Computed values

At the DFT-LDA level, InAlPSb (R3m, No. 160) shows a conventional cell volume (hexagonal axes, 12 atoms) of 317.6 Å³ and a volume per atom of 26.46 Å³.

According to r2SCAN meta-GGA, Ca2Y4O4TeF6 (I4/mmm, No. 139) has a unit cell volume (Z = 2) of 512.4 Å³.

At the GGA-PBE level, Pd7Cu3 (C2) shows a unit cell volume of 290.4 Å³, a number of formula units Z of 2 and a volume per atom of 14.52 Å³.

At the r2SCAN meta-GGA level, Ni3Cu4 (R3m, No. 160) (remark: doubtful) shows a volume of the conventional unit cell (hexagonal axes) of 231.0 Å³ and a number of atoms in the cell of 21.

According to GGA-PBEsol, AgLaSn (P4/nmm, No. 129) has a unit-cell volume (6 atoms) of 157.3 Å³ and a volume per atom of 26.22 Å³.

According to GGA-PBEsol, SnGe3Se4 (Cm, No. 8) has a unit cell volume (16 atoms) of 367.8 Å³.

According to GGA-PBEsol, Zr4AuSnC2 (P-6m2) has a unit cell volume of 136.5 Å³ and a number of formula units Z of 1.

According to r2SCAN meta-GGA, Sr2Cr3CoAs4 (C2/m, No. 12) has a conventional cell volume (Z = 4) of 892.8 Å³.

At the r²SCAN+rVV10 level, UH2I3 (C2/m, No. 12) shows a volume of the unit cell (Z = 4) of 858.0 Å³.

According to r2SCAN meta-GGA, Cs2AuBiI6 (P4/mmm, No. 123) has a unit cell volume (10 atoms) of 451.2 Å³.

At the GGA-PBEsol level, gamma-TiCu (P4/nmm, No. 129) shows a cell volume (Z = 2) of 55.31 Å³.

At the MACE-MPA-0 (machine-learned potential) level, MgPb4S4Se (C2/m, No. 12) shows a unit cell volume of 523.2 Å³ and a number of atoms in the cell of 20.

At the HSE12s level, ZrNiGeSi (Pmn21) shows a cell volume (Z = 2) of 119.4 Å³ and a volume per atom of 14.92 Å³.

At the r2SCAN meta-GGA level, Au3Cu2In (P-6m2) shows a volume of the unit cell (Z = 1) of 99.13 Å³.

According to r²SCAN+D3(BJ), BaRaCaWO6 (F-43m) has a unit-cell volume (40 atoms) of 598.4 Å³ and a volume per atom of 14.96 Å³.

At the r²SCAN+rVV10 level, LiCrS2 (P-3m1) shows a unit-cell volume of 61.96 Å³, a number of formula units Z of 1 and a volume per atom of 15.49 Å³.

According to MACE-MPA-0 (machine-learned potential), Zr4AsN2S (P-6m2, No. 187) has a unit cell volume (Z = 1) of 125.7 Å³.

According to r2SCAN meta-GGA, Sc3Rh2In3 (P-62m, No. 189) has a volume of the unit cell (8 atoms) of 157.9 Å³.

At the GGA-PBEsol level, LuAuGe (P63mc) shows a conventional cell volume (6 atoms) of 117.5 Å³ and a volume per atom of 19.58 Å³.

At the AM05 level, dimanganese boride (Mn2B) (I4/mcm, No. 140) shows a unit cell volume (Z = 4) of 101.5 Å³.

According to r2SCAN meta-GGA, CuZnAl2GeAs3S2 (C222) has a cell volume of 833.6 Å³, a number of formula units Z of 4 and a volume per atom of 20.84 Å³.

At the r2SCAN meta-GGA level, Ca8InSn2 (C2/m) shows a conventional cell volume (22 atoms) of 735.9 Å³.

At the r²SCAN+D3(BJ) level, MgCd2S3 (Cmc21, No. 36) shows a volume of the conventional unit cell (24 atoms) of 577.5 Å³.

At the GGA-PBE level, GaBBi2 (P3m1, No. 156) shows a cell volume V (Z = 1) of 107.6 Å³.

According to MACE-MPA-0 (machine-learned potential), Pb3GeSi8 (Cm, No. 8) has a volume of the unit cell (Z = 2) of 601.1 Å³ and a volume per atom of 25.05 Å³.

According to GGA-PBEsol, SrAgSi (P63/mmc, No. 194) has a volume of the conventional unit cell of 146.7 Å³ and a number of formula units Z of 2.

According to PET-OMat-S (machine-learned potential), titanium monoselenide (TiSe) (Pnma, No. 62) has a conventional cell volume (Z = 4) of 140.7 Å³.

According to DFT-LDA, Si5C (P3m1, No. 156) has a conventional cell volume of 98.17 Å³ and a number of formula units Z of 1.

According to GGA-PBEsol, silver tetraiodozincate (Ag2ZnI4) (I-4, No. 82) has a unit cell volume (14 atoms) of 472.5 Å³.

According to HISS+SOC, Y2Si3 (Imm2, No. 44) has a volume of the unit cell of 212.1 Å³ and a number of formula units Z of 2.

At the GGA-PBEsol level, CaCdSi2O4(OH)4 (P1) shows a cell volume of 152.2 Å³ and a number of formula units Z of 1.

At the PET-OMAD-S (machine-learned potential) level, TiNbSi4 (F222, No. 22) shows a cell volume (Z = 4) of 339.1 Å³.